We ran PET-OMat-S (machine-learned potential) on TaZnNi (P6_3/mmc) and found that its volume of the conventional unit cell is 85.27 Å³, its number of formula units Z is 2 and its volume per atom is 14.21 Å³.
When MgCd2STe2 (P3m1) is calculated with DFT-r2SCAN, the volume of the conventional unit cell (Z = 1) is 185.9 Å³.
When Ni3Pd3Si2B (P-62m) is calculated with DFT-r2SCAN, the volume of the conventional unit cell (9 atoms) is 104.8 Å³.
When SbAsF6 (Fdd2) is calculated with DFT-PBEsol, the volume of the conventional unit cell (128 atoms) is 2149 Å³ and the volume per atom is 16.79 Å³.
When PdGeSb2S6 (C2/m) is calculated with r2SCAN+rVV10, the volume of the conventional unit cell (120 atoms) is 2821 Å³.
When NbV3O10 (P-4m2) is calculated with r2SCAN+rVV10, the volume of the conventional unit cell (Z = 1) is 179.5 Å³.
When C2N4O4Te3 (C2/c) is calculated with HSE06+D3, the volume of the conventional unit cell (Z = 4) is 981.1 Å³.
When GeSi4C5 (I-4) is calculated with DFT-PBEsol, the volume of the conventional unit cell is 212.9 Å³ and the number of atoms in the cell is 20.
When AuCuSn2 (P-3m1) is calculated with DFT-PBE, the volume of the conventional unit cell is 85.82 Å³ and the number of formula units Z is 1.
When Cs2PdSe4 (Pmna) is calculated with r2SCAN+rVV10, the volume of the conventional unit cell (Z = 2) is 469.4 Å³.
When Pb2GaNbO6 (P4/mmm) is calculated with MACE-MPA-0 (machine-learned potential), the volume of the conventional unit cell is 132.1 Å³, the number of atoms in the cell is 10 and the volume per atom is 13.21 Å³.
We ran PET-OMat-S (machine-learned potential) on half-Heusler ZrCoSb and found that its volume of the conventional unit cell (12 atoms) is 226.4 Å³.
When Cu3B4S8 (P-4) is calculated with DFT-PBE, the volume of the conventional unit cell (Z = 1) is 222.6 Å³.
When ZrGa2-type TiAl2 is calculated with PET-MAD-S 1.6 (machine-learned potential), the volume of the conventional unit cell (12 atoms) is 188.5 Å³ and the volume per atom is 15.71 Å³.
When Y4SnN2S (P-6m2) is calculated with AM05, the volume of the conventional unit cell is 150.4 Å³ and the number of formula units Z is 1.
When Ga3NPAs (Cm) is calculated with BEEF-vdW, the volume of the conventional unit cell (Z = 2) is 221.5 Å³ and the volume per atom is 18.46 Å³.
When Y2CoCrO6 (R-3) is calculated with BEEF-vdW, the volume of the conventional unit cell (hexagonal axes) is 326.4 Å³, the number of atoms in the cell is 30 and the volume per atom is 10.88 Å³.
We ran r2SCAN+rVV10 on BaBiSb (P2_1/m) and found that its volume of the conventional unit cell (Z = 2) is 217.7 Å³.
When PbHgF6 (R-3) is calculated with DFT-PBE, the volume of the conventional unit cell (hexagonal axes) is 434.9 Å³, the number of formula units Z is 3 and the volume per atom is 18.12 Å³.
We ran DFT-r2SCAN on Y5Pd4Ga (P4/mmm) and found that its volume of the conventional unit cell (10 atoms) is 217.0 Å³ and its volume per atom is 21.70 Å³.
We ran SevenNet-0 (machine-learned potential) on Ru2CoNi (P-6m2) and found that its volume of the conventional unit cell (Z = 1) is 49.95 Å³.
We ran DFT-r2SCAN on Ag2MnSiS3Se (Cm) and found that its volume of the conventional unit cell is 354.7 Å³ and its number of formula units Z is 2.
When TaMnIrAl (F-43m) is calculated with optPBE-vdW, the volume of the conventional unit cell (16 atoms) is 230.3 Å³ and the volume per atom is 14.39 Å³.
We ran DFT-r2SCAN on α-ZnP2 (P43212) and found that its volume of the conventional unit cell (Z = 8) is 471.4 Å³.
We ran vdW-DF-C09 on FePt (R-3m) and found that its volume of the conventional unit cell (hexagonal axes, 6 atoms) is 82.06 Å³.
When Na2Ca2Eu (P-3m1) is calculated with r2SCAN+rVV10, the volume of the conventional unit cell is 205.2 Å³, the number of formula units Z is 1 and the volume per atom is 41.04 Å³.
When Sc12Co6Al (Im-3) is calculated with DFT-r2SCAN, the volume of the conventional unit cell (38 atoms) is 719.3 Å³.
We ran r2SCAN+rVV10 on BeCdGe2As4 (I-4) and found that its volume of the conventional unit cell is 354.9 Å³ and its number of formula units Z is 2.
When Hf2TiSiO8 (I-4m2) is calculated with DFT-r2SCAN, the volume of the conventional unit cell (Z = 2) is 272.9 Å³ and the volume per atom is 11.37 Å³.
We ran DFT-PBEsol on Ag3Cu3Sn2 (Pmm2) and found that its volume of the conventional unit cell is 129.0 Å³ and its number of atoms in the cell is 8.
When Cu16GaB15Se32 (I-4) is calculated with r2SCANh, the volume of the conventional unit cell (Z = 2) is 2194 Å³.
When Zr2ScIr6Co3 (C2/m) is calculated with BEEF-vdW, the volume of the conventional unit cell is 357.4 Å³, the number of atoms in the cell is 24 and the volume per atom is 14.89 Å³.